DFT results

Zr6Cr3Ir2Pd (Cmmm) | HSE06 hybrid DFT (remark: another spin order may be lower) | total spin moment 3.98 μB/formula unit
YZrCo6 (R3m) | r2SCAN meta-GGA | net moment per formula unit 7.75 μB
Bi3AsTe6 (R3m) | HSE06+D3 | magnetic moment 0.00 μB/formula unit
Sr2HfZrO6 (P21/c) | DFT (PBE) | magnetic moment per formula unit 0.00 μB
C20H14Co (P-1) | r2SCAN+rVV10 | magnetic moment per formula unit 0.00 μB
tin selenide (Sn2Se3) (R-3) | r2SCAN meta-GGA | net magnetic moment per formula unit 0.00 μB
L12 Pd3Fe (Pm-3m) | DFT (PBEsol) | net magnetic moment 4.30 μB per formula unit
La4GeBiN (Cmcm) | r2SCAN+rVV10 | magnetic moment 1.31 μB/formula unit
magnesium cobalt aluminum oxide (Mg2CoAlO5) (Ima2) | PBE+U | total magnetic moment 0.00 μB per formula unit
B2 CoFe (Pm-3m) | r2SCAN meta-GGA | total spin moment per formula unit 4.8 μB
CsTlCrGeBr6 (F-43m) | r2SCAN+rVV10 (remark: the magnetic order is undecided) | total spin moment 4.0 μB per formula unit
monoclinic Li2SO4 | r2SCAN+rVV10 | total magnetic moment per formula unit 0.00 μB